Simulation summary

compound  symmetry  method  result
K$_{2}$ZnH$_{2}$Te  Pmmn  r2SCAN+rVV10  unit cell volume (Z = 2) 299.3 Å³
RbK4AuP2  R-3m, No. 166  MACE-MPA-0+D3(BJ) (machine-learned potential)  unit cell volume (hexagonal axes) 693.5 Å³; number of atoms in the cell 24; volume per atom 28.89 Å³
wurtzite CdTe  P63mc  LDA  unit cell volume (4 atoms) 130.4 Å³; volume per atom 32.60 Å³
CeZrReOs$_{3}$  P$\bar{3}$m1  PBE  unit cell volume 214.2 Å³; number of atoms in the cell 12; volume per atom 17.85 Å³
RbLaS2  R-3m, No. 166  PBEsol  unit cell volume (hexagonal axes) 356.7 Å³; number of formula units Z 3
WSn$_{3}$STe$_{7}$  Pm  r2SCAN+rVV10  unit cell volume (12 atoms) 365.3 Å³; volume per atom 30.44 Å³
hcp cadmium  P6$_{3}$/mmc  MACE-MPA-0 (machine-learned potential)  unit cell volume 46.00 Å³; number of atoms in the cell 2
Au$_{2}$InO$_{4}$  I4$_{1}$/a  r2SCAN  unit cell volume (Z = 4) 346.8 Å³; volume per atom 12.39 Å³
YAlO3  R-3c  PBE  unit cell volume (hexagonal axes) 310.4 Å³; number of formula units Z 6; volume per atom 10.35 Å³
TaNbTe8  P422  r2SCAN  unit cell volume 302.9 Å³; number of atoms in the cell 10
rocksalt indium antimonide  -  PBEsol  unit cell volume (8 atoms) 220.2 Å³
Lu2Mn2Se5  C2/m  r2SCAN+rVV10  unit cell volume (18 atoms) 459.2 Å³
Fr2AsBr5  I4mm, No. 107  r2SCAN+rVV10  unit cell volume (16 atoms) 635.0 Å³; volume per atom 39.69 Å³
Ga$_{2}$SbI  P$\bar{6}$m2  rev-vdW-DF2  unit cell volume 275.5 Å³; number of atoms in the cell 8; volume per atom 34.44 Å³
V$_{3}$MoSi$_{2}$  Fmm2  r2SCAN  unit cell volume (Z = 4) 323.1 Å³
RbO3Cl  R3m  PBE  unit cell volume (hexagonal axes, 15 atoms) 293.5 Å³; volume per atom 19.57 Å³
K$_{2}$LiCrF$_{6}$  Fm$\bar{3}$m  PBE+U  unit cell volume 536.4 Å³; number of atoms in the cell 40
Mg2NbPd3  P4/mmm  r2SCAN  unit cell volume 94.55 Å³; number of formula units Z 1; volume per atom 15.76 Å³
Rh6Zn5Sn  Cmmm  r2SCAN  unit cell volume (24 atoms) 331.7 Å³
Ba3CoC4  C2/m  PBEsol  unit cell volume 318.8 Å³; number of formula units Z 2
wurtzite boron phosphide  -  GFN1-xTB (tight binding)  unit cell volume (4 atoms) 47.93 Å³; volume per atom 11.98 Å³
TaV$_{3}$Ga$_{2}$C$_{2}$  P3m1  r2SCAN  unit cell volume (8 atoms) 99.60 Å³
Pd$_{3}$Pt$_{3}$NiSn  Amm2  PBEsol  unit cell volume (16 atoms) 237.1 Å³
HoAu$_{3}$  Pmmn  vdW-DF3-opt2  unit cell volume (Z = 2) 154.9 Å³
β′-AgZn  -  r2SCAN  unit cell volume 30.98 Å³; number of formula units Z 1
Ca$_{5}$Y$_{4}$Ge$_{10}$  Amm2  r2SCAN  unit cell volume (Z = 4) 1776 Å³
RbCuZrS$_{3}$  Cmcm  LAK  unit cell volume 557.5 Å³; number of formula units Z 4
ZrNb$_{3}$C$_{2}$N$_{2}$  P3m1  HSE06  unit cell volume 91.06 Å³; number of formula units Z 1; volume per atom 11.38 Å³
Na$_{2}$Pd$_{2}$Sn  P$\bar{3}$m1  r2SCAN  unit cell volume (Z = 1) 108.7 Å³
InGa$_{2}$Al$_{3}$Sb$_{6}$  P31m  PBE  unit cell volume (12 atoms) 370.5 Å³
Au$_{7}$Si  Fm$\bar{3}$m  r2SCAN  unit cell volume (32 atoms) 554.5 Å³
MnCr$_{5}$O$_{16}$  P2$_{1}$/c  r2SCAN+U  unit cell volume 600.6 Å³; number of atoms in the cell 44